First-principles data

compound  space group  theory  result
HfGeS  P4/nmm  DFT-r2SCAN  volume of the conventional unit cell (Z = 2) 104.2 Å³
Ba2SiS  Cmcm  r2SCAN+rVV10  unit-cell volume (16 atoms) 520.6 Å³; volume per atom 32.54 Å³
RePd3  C2/m  r2SCAN+rVV10  conventional cell volume (Z = 4) 233.1 Å³; volume per atom 14.57 Å³
BiInSe3  R3m  r2SCAN+rVV10  conventional cell volume (hexagonal axes, 15 atoms) 408.8 Å³; volume per atom 27.25 Å³
Cr2UO6  P-31m  r2SCAN+U  unit-cell volume (9 atoms) 100.3 Å³; volume per atom 11.14 Å³
K2CoFeO4  I-4  r2SCAN+U  cell volume V 243.4 Å³; number of atoms in the cell 16
NaAuGeSe2  P2/c  DFT-PBEsol  volume of the conventional unit cell 244.2 Å³; number of atoms in the cell 10
Ta2CuAl3  R-3m  DFT-PBEsol  cell volume V (hexagonal axes) 264.9 Å³; number of atoms in the cell 18; volume per atom 14.71 Å³
t-tellurium  -  DFT-PBEsol  unit-cell volume 95.13 Å³; number of atoms in the cell 3
RbZr4S8  R-3m  DFT-r2SCAN  conventional cell volume (hexagonal axes, Z = 3) 1156 Å³
In2BNAs2  Cm  PET-OMat-S (machine-learned potential)  unit cell volume 229.4 Å³; number of formula units Z 2
TlCr3S5  C2/m  DFT-r2SCAN  unit-cell volume (Z = 4) 691.2 Å³
Ti6Fe16Sn7  Fm-3m  DFT-PBE  volume of the unit cell (Z = 4) 1865 Å³
BiScO4  P2/c  r2SCAN+rVV10  volume of the unit cell (12 atoms) 150.0 Å³
silver  R-3m  DFT-r2SCAN  volume of the conventional unit cell (hexagonal axes, 9 atoms) 156.2 Å³
KLuHgTe3  R-3m  DFT-r2SCAN  cell volume V (hexagonal axes) 1262 Å³; number of formula units Z 6
CuBe  Pm-3m  r2SCAN+rVV10  unit cell volume 18.96 Å³; number of formula units Z 1; volume per atom 9.480 Å³
SnSiO4  I-4m2  SevenNet-l3i5 (machine-learned potential)  unit-cell volume (12 atoms) 138.7 Å³; volume per atom 11.55 Å³
Bi2OF4  C2/c  r2SCAN+rVV10  unit-cell volume (Z = 4) 383.3 Å³
MoPd5  P-62m  DFT-r2SCAN  unit-cell volume (6 atoms) 89.04 Å³; volume per atom 14.84 Å³
geikielite (magnesium titanate)  R-3  DFT-HSE06  cell volume V (hexagonal axes) 305.4 Å³; number of atoms in the cell 30
NbMnRhAl  F-43m  r2SCAN+rVV10  conventional cell volume 221.6 Å³; number of formula units Z 4; volume per atom 13.85 Å³
Li2PbSnTe4  I-4  PET-OMAD-S (machine-learned potential)  conventional cell volume 565.3 Å³; number of atoms in the cell 16
Cs3Ag2I  P4/mmm  DFT-HSE06  unit cell volume (6 atoms) 293.8 Å³